{"formula": "Al2S2IBr", "sg": "#8", "xc": "r2SCAN+rVV10", "m_e* (DOS) [m_0]": 2.2, "300 K effective density of conduction-band states N_C [per cm³]": 8e+19, "gap to the next-higher conduction band [eV]": 0.63, "m_h [m_0]": 0.78, "DOS effective mass m*_DOS (holes) [m_0]": 3.8, "300 K effective density of valence-band states N_V [per cm³]": 1.9e+20}
{"formula": "CsRb2OCl", "sg": "#38", "xc": "r2SCAN+rVV10", "m_e* (DOS) [m_0]": 0.42, "300 K effective density of conduction-band states N_C [per cm³]": 6.9e+18, "gap to the next-higher conduction band [eV]": 1.26, "m_h [m_0]": 1.3, "DOS effective mass m*_DOS (holes) [m_0]": 6.4, "300 K effective density of valence-band states N_V [per cm³]": 4.1e+20}